{"compound": "AgCd2GaS4 (silver cadmium gallium sulfide)", "space_group": "Pmn21", "method": "r2SCAN", "max. EO coefficient r_ij [pm/V]": 3.17, "(n³r)_max [pm/V]": 44.2, "maximum electro-optic figure of merit n³r/ε (ε along the field) [pm/V]": 4.79}
{"compound": "Cu4Ga3AlSe8 (copper gallium aluminum selenide)", "space_group": "P1", "method": "r2SCAN", "max. EO coefficient r_ij [pm/V]": 3.48, "(n³r)_max [pm/V]": 90.3, "maximum electro-optic figure of merit n³r/ε (ε along the field) [pm/V]": 8.22}
{"compound": "Mg2InVO6 (magnesium indium vanadium oxide)", "space_group": "R3", "method": "r2SCAN", "max. EO coefficient r_ij [pm/V]": 13.4, "(n³r)_max [pm/V]": 145, "maximum electro-optic figure of merit n³r/ε (ε along the field) [pm/V]": 7.18}
{"compound": "Ag2BeSiTe4", "space_group": "I-4", "method": "r²SCAN and r²SCAN+rVV10", "max. EO coefficient r_ij [pm/V]": 5.57, "(n³r)_max [pm/V]": 152, "maximum electro-optic figure of merit n³r/ε (ε along the field) [pm/V]": 14.3}
{"compound": "W7MoSe16 (tungsten molybdenum selenide)", "space_group": "P-6m2", "method": "r²SCAN and r²SCAN+rVV10", "max. EO coefficient r_ij [pm/V]": 0.03, "(n³r)_max [pm/V]": 1.90, "maximum electro-optic figure of merit n³r/ε (ε along the field) [pm/V]": 0.13}
{"compound": "Y2MoSiO8", "space_group": "I-4", "method": "r2SCAN", "max. EO coefficient r_ij [pm/V]": 3.52, "(n³r)_max [pm/V]": 31.0, "maximum electro-optic figure of merit n³r/ε (ε along the field) [pm/V]": 2.00}
{"compound": "MgSe (magnesium selenide)", "space_group": "R3m", "method": "r²SCAN and r²SCAN+rVV10", "max. EO coefficient r_ij [pm/V]": 0.61, "(n³r)_max [pm/V]": 5.44, "maximum electro-optic figure of merit n³r/ε (ε along the field) [pm/V]": 0.79}
{"compound": "Ba5As2O2", "space_group": "Ima2", "method": "r²SCAN and r²SCAN+rVV10", "max. EO coefficient r_ij [pm/V]": 3.24, "(n³r)_max [pm/V]": 56.9, "maximum electro-optic figure of merit n³r/ε (ε along the field) [pm/V]": 2.78}
{"compound": "Mg3CdO4 (magnesium cadmium oxide)", "space_group": "Pmn21", "method": "r2SCAN", "max. EO coefficient r_ij [pm/V]": 3.53, "(n³r)_max [pm/V]": 21.7, "maximum electro-optic figure of merit n³r/ε (ε along the field) [pm/V]": 2.88}
{"compound": "BaSrMgAsP", "space_group": "Cmc21", "method": "r²SCAN and r²SCAN+rVV10", "max. EO coefficient r_ij [pm/V]": 3.28, "(n³r)_max [pm/V]": 66.9, "maximum electro-optic figure of merit n³r/ε (ε along the field) [pm/V]": 4.52}
{"compound": "Ag2CdI4 (silver cadmium iodide)", "space_group": "I-42m", "method": "r²SCAN and r²SCAN+rVV10", "max. EO coefficient r_ij [pm/V]": 6.00, "(n³r)_max [pm/V]": 57.4, "maximum electro-optic figure of merit n³r/ε (ε along the field) [pm/V]": 9.01}
{"compound": "MgMoTeO6", "space_group": "P21212", "method": "r²SCAN and r²SCAN+rVV10", "max. EO coefficient r_ij [pm/V]": 4.15, "(n³r)_max [pm/V]": 32.6, "maximum electro-optic figure of merit n³r/ε (ε along the field) [pm/V]": 3.13}
{"compound": "ZnBeSe2 (zinc beryllium selenide)", "space_group": "Pmn21", "method": "r2SCAN", "max. EO coefficient r_ij [pm/V]": 1.16, "(n³r)_max [pm/V]": 17.2, "maximum electro-optic figure of merit n³r/ε (ε along the field) [pm/V]": 2.00}
{"compound": "Mg2Cd3Se5 (magnesium cadmium selenide)", "space_group": "I-4m2", "method": "r²SCAN and r²SCAN+rVV10", "max. EO coefficient r_ij [pm/V]": 3.02, "(n³r)_max [pm/V]": 37.9, "maximum electro-optic figure of merit n³r/ε (ε along the field) [pm/V]": 4.54}
{"compound": "La3GaO6 (lanthanum gallium oxide)", "space_group": "Cmc21", "method": "r2SCAN", "max. EO coefficient r_ij [pm/V]": 1.75, "(n³r)_max [pm/V]": 14.2, "maximum electro-optic figure of merit n³r/ε (ε along the field) [pm/V]": 0.79}
{"compound": "Cu2S (copper sulfide)", "space_group": "P43212", "method": "r2SCAN", "max. EO coefficient r_ij [pm/V]": 0.34, "(n³r)_max [pm/V]": 13.6, "maximum electro-optic figure of merit n³r/ε (ε along the field) [pm/V]": 1.01}
{"compound": "Y2ScInS6", "space_group": "R3", "method": "r2SCAN", "max. EO coefficient r_ij [pm/V]": 2.86, "(n³r)_max [pm/V]": 47.7, "maximum electro-optic figure of merit n³r/ε (ε along the field) [pm/V]": 2.37}